Within AFQMC on cohesion (against r2SCAN+rVV10), chalcopyrite-ordered InGaAs2 is found to have a cohesive energy correction ΔE_coh from AFQMC of -0.10 eV atom⁻¹.